First-principles data

## Cs2HgSiCl6 (Fm-3m)
r2SCAN+rVV10 results
distance to the next valence band: 1.66 eV

## ordered GeSe0.75S0.25 (P-1), selenium self-interstitial, at the defect's most favorable μ limit
r2SCAN+rVV10 with HSE06 band edges results
remark: further charges may be stable
formation energy with Fermi level at valence band top (charge +4): 2.30 eV
formation energy with Fermi level at valence band top (charge +3): 1.97 eV
formation energy with Fermi level at valence band top (charge +2): 1.65 eV
formation energy with Fermi level at valence band top (charge +1): 2.03 eV
formation energy with Fermi level at valence band top (charge -2): 3.75 eV

## Y2IrSi2 (P4/mbm), (100) slab, t_film = 9.7 Å
HSE results
density of states within about 0.2 eV of the Fermi level: 0.511 states/eV per atom

## copper aluminium disulphide (CuAlS2) (P42/m), keeping the CuAlSe2 lattice
SCAN results
mean electron mass: 0.84 m_e
lab value: unstrained CuAlS2 (I-42d): electron mass 0.12 m_e (single crystal, exciton reflectivity analysis)

## ordered In0.5Ga0.5S (I4/mcm)
HSE06+SOC results
undoped Seebeck coefficient (a, 300 K): 104 μV/K
undoped Seebeck coefficient (a, 600 K): 98 μV/K
undoped Seebeck coefficient (a, 900 K): 92 μV/K
undoped Seebeck coefficient (c, 300 K): -106 μV/K
undoped Seebeck coefficient (c, 600 K): -65 μV/K
undoped Seebeck coefficient (c, 900 K): -54 μV/K

## LaAgCdSb2 (P3m1)
r²SCAN results
lowest optical phonon at the zone centre (negative if imaginary): 42.59 cm⁻¹

## Sc2Mn3Rh (P63/mmc)
r2SCAN+SOC results
spin magnetisation: 0.29 T

## Bi2SeS2 (R3m)
strained cells' stresses (r2SCAN+rVV10) results
longitudinal modulus, as AMSET was given it: 64 GPa

## CsDyO2 (P63/mmc)
r2SCAN+rVV10 results
density: 7.47 g/cm³
energy above competing phases: -54 meV/atom

## Ti3W (P21/m)
r²SCAN results
spin polarisation of the current, negative for the minority spin: 0.00 %
lowest plasma frequency of any direction: 2.93 eV
highest plasma frequency of any direction: 5.03 eV
resistivity times mean free path: 9.1 10⁻¹⁶ Ω m²
resistivity times mean free path, along the best axis: 5.5 10⁻¹⁶ Ω m²
resistivity times mean free path, along the worst axis: 15.5 10⁻¹⁶ Ω m²

## LiIn4GeBi3 (P-43m)
r2SCAN+rVV10 results
net moment: 0.00 μB/atom

## Ti4W5 (P-3m1)
PET-OMat-S (machine-learned potential) results
volume: 16.2 Å³/atom

## Rb3Ce2MgSe6 (C2/m)
r2SCAN+rVV10 results
states at the Fermi level per eV per atom of its element (Ce 5d): 0.004
states at the Fermi level per eV per atom of its element (Ce 4f): 5.41
states at the Fermi level per eV per atom of its element (Se 4p): 0.003

## Sc4In3N7 (I4/mmm), under biaxial strain of -0.5% in the (001) plane
r²SCAN results
volume: 11.9 Å³/atom

## CaSn(BO3)2 (R-3)
r²SCAN results
rms displacement along one axis at 0 K (Ca): 0.047 Å
rms displacement along one axis at 0 K (Sn): 0.031 Å
rms displacement along one axis at 0 K (B): 0.051 Å
rms displacement along one axis at 0 K (O): 0.055 Å

## MnIn2SeS3 (P1), for T = 600 K
r2SCAN+rVV10 results
frequency below which heat is carried in 100 nm grains (50%): 38 cm-1
frequency below which heat is carried in 100 nm grains (90%): 72 cm-1

## C13H14AgBF4N2S2 (P-1)
r2SCAN+rVV10 results
electrons per atom (filled shells, N 2p): 3.6
band centre from the valence band top (filled shells, N 2p): -4.97 eV
electrons per atom (filled shells, H 1s): 0.7
band centre from the valence band top (filled shells, H 1s): -5.95 eV
electrons per atom (filled shells, S 3p): 3.9
band centre from the valence band top (filled shells, S 3p): -2.87 eV

## NaTlPuCl6 (P-31c)
r2SCAN+rVV10 results
site moments (Pu): 3.87 μB

## ordered Ag2In0.5Ga0.5O4 (I-4)
GGA-PBEsol results
energy of formation: -0.59 eV/atom

## YScAg2 (P4/mmm)
r²SCAN results
volume: 21.9 Å³/atom

## Cu6ZrWS8 (F-43m), at 300 K
r²SCAN results
cubic forces at classical thermal displacements percent of harmonic: 18
four phonon percent of heat carrying phonons scattering: 12
tunnelling percent of conductivity: 6

## Ba4Bi3SbO12 (C2/m)
HSE06+SOC results
undoped Seebeck coefficient with scattering by density of states (900 K): -520 μV/K

## Zr3NbAl12 (P4mm), neutral zirconium vacancy (site 1 of 3), supercell of 64 atoms
rev-vdW-DF2 results
density of states within about 0.4 eV of the Fermi level: 0.301 states/eV per atom

## a-Si0.75Al0.25O1.875
r2SCAN+rVV10 results
remark: a learned potential made the glass
electronic dielectric constant: 2.21
static dielectric constant: 4.28